First-principles data

1. hexagonal InMnO3 (space group P63cm, #185): r2SCAN+U percentage of the positive CTE contribution offset by negative-Grüneisen modes at 300 K (r2SCAN+U) 0.00 %, average linear thermal expansion coefficient at 300 K from r2SCAN+U in the full quasi-harmonic approximation 7.7 ppm/°C, r2SCAN+U thermoelastic relaxation strength Δ at 300 K 9.78 parts per thousand